crystal  symmetry  case  experiment  theory  remark  result
BaGa2As2O7  R32  -  -  r2SCAN meta-GGA  -  constant-volume heat capacity at 50 K 66 J/(mol K); constant-volume heat capacity at 100 K 122 J/(mol K); constant-volume heat capacity at 200 K 191 J/(mol K); constant-volume heat capacity at 298 K 230 J/(mol K); constant-volume heat capacity at 600 K 276 J/(mol K); constant-volume heat capacity at 1000 K 290 J/(mol K)
hexagonal Gd3MnAlS7  P63, #173  -  -  r2SCAN meta-GGA  -  phonon contribution to the entropy (T = 50 K) 38 J/(mol K); phonon contribution to the entropy (T = 100 K) 119 J/(mol K); phonon contribution to the entropy (T = 200 K) 263 J/(mol K); phonon contribution to the entropy (T = 298 K) 366 J/(mol K); phonon contribution to the entropy (T = 600 K) 564 J/(mol K); phonon contribution to the entropy (T = 1000 K) 715 J/(mol K)
PdPt2Cu5  I4/mmm  -  -  r2SCAN meta-GGA  -  energy above hull (E_hull) 17 meV/atom; cohesive energy (E_coh) 4.51 eV per atom; DOS at EF 0.28 per eV per atom; unenhanced Sommerfeld coefficient γ 5.20 mJ/(mol K²); crystallographic density Dx 13.06 g/cm3; formation energy E_f calculated with spin–orbit coupling (SOC) -0.131 eV per atom
a-Zr0.64Hf0.36O2  -  -  -  r²SCAN+rVV10  a learned potential made the glass  vibrational entropy at 300 K 2.32 k_B per atom; ZPVE 68.0 meV/atom
Ca5MnP4  Cm  -  -  r2SCAN meta-GGA  -  constant-volume heat capacity at 50 K 56 J/(mol K); constant-volume heat capacity at 100 K 141 J/(mol K); constant-volume heat capacity at 200 K 211 J/(mol K); constant-volume heat capacity at 298 K 230 J/(mol K); constant-volume heat capacity at 600 K 244 J/(mol K); constant-volume heat capacity at 1000 K 248 J/(mol K)
cubic LiFe3C  Pm-3m, #221  -  -  PBEsol+DMFT  -  electronic specific heat coefficient Cel/T 81.45 mJ/(mol K²)
monoclinic RbNaTiO3  C2/c, #15  -  -  r2SCAN meta-GGA  -  constant-volume heat capacity at 50 K 27.0 J/(mol K); constant-volume heat capacity at 100 K 60.0 J/(mol K); constant-volume heat capacity at 200 K 100.2 J/(mol K); constant-volume heat capacity at 298 K 120.0 J/(mol K); constant-volume heat capacity at 600 K 140.4 J/(mol K); constant-volume heat capacity at 1000 K 146.4 J/(mol K)
cubic Ba6Mg23  Fm-3m, #225  -  -  r2SCAN meta-GGA  -  constant-volume heat capacity at 50 K 244 J/(mol K); constant-volume heat capacity at 100 K 502 J/(mol K); constant-volume heat capacity at 200 K 655 J/(mol K); constant-volume heat capacity at 298 K 690 J/(mol K); constant-volume heat capacity at 600 K 716 J/(mol K); constant-volume heat capacity at 1000 K 719 J/(mol K)
rhombohedral NiPt  R-3m, #166  double counting: fixed, bands: pbesol, kelvin: 600  Pt0.5Ni0.5 (alloy, disordered fcc, Fm-3m): band gap = 0 eV (a metal, no gap), Sommerfeld coefficient = 12.81 mJ/(mol K²) (polycrystal, disordered, low-temperature specific heat)  PBEsol+DMFT at 600 K with a fixed double counting, paramagnetic  -  DMFT bandgap Eg in the PM phase 0.0 eV; m*/m_DFT from DMFT 2.03; DMFT Sommerfeld coefficient per mole of formula units 20.8 mJ/(mol K²); largest dynamically screened local magnetic moment along a single axis in the paramagnetic phase (DMFT) 0.46 Bohr magnetons; largest instantaneous local magnetic moment along one axis from DMFT 1.06 Bohr magnetons
monoclinic FrK4F5  C2/m, #12  -  -  r2SCAN meta-GGA  -  constant-volume heat capacity at 50 K 87 J/(mol K); constant-volume heat capacity at 100 K 173 J/(mol K); constant-volume heat capacity at 200 K 225 J/(mol K); constant-volume heat capacity at 298 K 238 J/(mol K); constant-volume heat capacity at 600 K 246 J/(mol K); constant-volume heat capacity at 1000 K 248 J/(mol K)
CuBi:Ni (6 Ni_Cu per 12 Cu sites)  -  -  -  r2SCAN meta-GGA  -  volume change relative to the constituent elements -10.9 %; ΔHf 0.0466 eV/atom; energy relative to competing phases 0.047 eV/atom
fergusonite gadolinium niobate (GdNbO4)  -  -  -  r²SCAN, quasi-harmonic to first order, at constant pressure, with the electrons' part, if any  -  constant-pressure heat capacity Cp at room temperature computed with the r2SCAN functional 117.0 J/(mol K)
monoclinic Sn5Se6  C2/m, #12  -  -  r²SCAN+rVV10  -  phonon contribution to the entropy (T = 50 K) 94 J/(mol K); phonon contribution to the entropy (T = 100 K) 230 J/(mol K); phonon contribution to the entropy (T = 200 K) 404 J/(mol K); phonon contribution to the entropy (T = 298 K) 510 J/(mol K); phonon contribution to the entropy (T = 600 K) 700 J/(mol K); phonon contribution to the entropy (T = 1000 K) 839 J/(mol K)
monoclinic CdSnSbAs  Cc, #9  -  -  r²SCAN+rVV10, harmonic, at constant volume  -  r²SCAN-calculated harmonic lattice heat capacity Cv at 298 K 96.0 J/(mol K)
monoclinic Nb3Te4Se2  C2/m, #12  -  -  r²SCAN+rVV10, harmonic  -  high-to-low edge ratio of the lowest-lying vibrational band gap at the r2SCAN level (1 if no gap opens) 1.09; zero-point vibrational energy (ZPVE) from the r2SCAN meta-GGA 27.7 meV/atom; r²SCAN-calculated S_vib at 298 K 327.6 J/(mol K)
orthorhombic SbOF3  P212121, #19  -  -  r2SCAN meta-GGA  -  phonon contribution to the entropy (T = 50 K) 10.0 J/(mol K); phonon contribution to the entropy (T = 100 K) 33.0 J/(mol K); phonon contribution to the entropy (T = 200 K) 78.0 J/(mol K); phonon contribution to the entropy (T = 298 K) 114.0 J/(mol K); phonon contribution to the entropy (T = 600 K) 189.5 J/(mol K); phonon contribution to the entropy (T = 1000 K) 250.5 J/(mol K)
orthorhombic FeB2 (iron diboride)  Pnma, #62  -  -  r²SCAN, harmonic  -  high-to-low edge ratio of the lowest-lying vibrational band gap at the r2SCAN level (1 if no gap opens) 1.18; zero-point vibrational energy (ZPVE) from the r2SCAN meta-GGA 93.5 meV/atom; r²SCAN-calculated S_vib at 298 K 31.2 J/(mol K)
La3ScMg4  P4/mmm  -  -  r2SCAN meta-GGA  -  energy above hull (E_hull) 36 meV/atom; cohesive energy (E_coh) 2.92 eV per atom; DOS at EF 0.84 per eV per atom; unenhanced Sommerfeld coefficient γ 15.92 mJ/(mol K²); crystallographic density Dx 3.95 g/cm3
rhombohedral MgSnF6 (magnesium hexafluorostannate)  R-3, #148  element: Sn  -  r²SCAN, harmonic  -  high-to-low edge ratio of the lowest-lying vibrational band gap at the r2SCAN level (1 if no gap opens) 1.14; zero-point vibrational energy (ZPVE) from the r2SCAN meta-GGA 56.6 meV/atom; r²SCAN-calculated S_vib at 298 K 182.4 J/(mol K); average vibrational frequency of Sn (r2SCAN) 225 cm-1; ⟨F⟩_Sn (r²SCAN) 584 N/m; r2SCAN rms vibrational amplitude of Sn per Cartesian direction at 0 K 0.0338 angstrom
NbVP  Pnma  -  -  r2SCAN meta-GGA  -  energy above hull (E_hull) 0.0 meV/atom; cohesive energy (E_coh) 5.82 eV per atom; DOS at EF 0.60 per eV per atom; unenhanced Sommerfeld coefficient γ 4.26 mJ/(mol K²); crystallographic density Dx 6.94 g/cm3
tetragonal Nb2CoIrNi8  P-4m2, #115  superlattice, 1/1 stacking  -  PBEsol+DMFT  -  electronic specific heat coefficient Cel/T 131.3 mJ/(mol K²)
orthorhombic TiIrPd  Cmcm, #63  -  -  r2SCAN meta-GGA  -  energy above hull (E_hull) 104 meV/atom; cohesive energy (E_coh) 6.00 eV per atom; DOS at EF 0.66 per eV per atom; unenhanced Sommerfeld coefficient γ 4.68 mJ/(mol K²); crystallographic density Dx 13.04 g/cm3; formation energy E_f calculated with spin–orbit coupling (SOC) -0.688 eV per atom
Pt2NiAgAl6  P3m1  -  -  PBEsol+DMFT  -  electronic specific heat coefficient Cel/T 4.88 mJ/(mol K²)
Ba2Au3Si  Pmm2  -  -  r2SCAN meta-GGA  -  energy above hull (E_hull) 46 meV/atom; cohesive energy (E_coh) 3.89 eV per atom; DOS at EF 0.51 per eV per atom; unenhanced Sommerfeld coefficient γ 7.26 mJ/(mol K²); crystallographic density Dx 8.87 g/cm3; formation energy E_f calculated with spin–orbit coupling (SOC) -0.722 eV per atom
tetragonal PrFeSi  P4/nmm, #129  -  -  PBEsol+DMFT  -  electronic specific heat coefficient Cel/T 9.036 mJ/(mol K²)
Fr2CrBr4  I4/mmm  -  -  r²SCAN+U+rVV10  -  energy above hull (E_hull) 17 meV/atom; DOS at EF 0.10 per eV per atom; unenhanced Sommerfeld coefficient γ 1.68 mJ/(mol K²); crystallographic density Dx 5.27 g/cm3; formation energy E_f calculated with spin–orbit coupling (SOC) -1.575 eV per atom
hexagonal Hf2SiC  P63/mmc, #194  -  -  r²SCAN, harmonic, at constant volume  -  r²SCAN-calculated harmonic lattice heat capacity Cv at 298 K 83.2 J/(mol K)
a-Si0.51B0.27Ca0.22O1.645  -  -  -  r²SCAN+rVV10  a learned potential made the glass  vibrational entropy at 300 K 1.84 k_B per atom; ZPVE 103 meV/atom
half-Heusler VCoSn  -  -  -  DFT (PBEsol)  -  lowest optical phonon frequency at Γ (imaginary shown as negative) 228.5 cm-1; αV/3 (300 K) 7.942 ×10⁻⁶ K⁻¹; Grüneisen parameter at room temperature 1.640; heat capacity at constant pressure (300 K) 69.09 J/(mol K); entropy at 298.15 K 84.78 J/(mol K); Δn (ne − no) 0.000
trigonal TaTiVN3  P3, #143  -  -  PBEsol+DMFT  -  electronic specific heat coefficient Cel/T 4.668 mJ/(mol K²)
Ca3Cu12MgSn16O48  Fmm2  element: Mg  -  harmonic phonons (r²SCAN, with PBEsol+U's Born charges)  -  high-to-low edge ratio of the lowest-lying vibrational band gap at the r2SCAN level (1 if no gap opens) 1.05; zero-point vibrational energy (ZPVE) from the r2SCAN meta-GGA 65.2 meV/atom; r²SCAN-calculated S_vib at 298 K 1576 J/(mol K); r²SCAN-calculated harmonic lattice heat capacity Cv at 298 K 1536 J/(mol K); average vibrational frequency of Mg (r2SCAN) 198 cm-1; ⟨F⟩_Mg (r²SCAN) 78 N/m
rhombohedral Ca2Ti7O16  R-3, #148  -  -  r2SCAN meta-GGA  -  constant-volume heat capacity at 50 K 38 J/(mol K); constant-volume heat capacity at 100 K 152 J/(mol K); constant-volume heat capacity at 200 K 352 J/(mol K); constant-volume heat capacity at 298 K 462 J/(mol K); constant-volume heat capacity at 600 K 572 J/(mol K); constant-volume heat capacity at 1000 K 605 J/(mol K)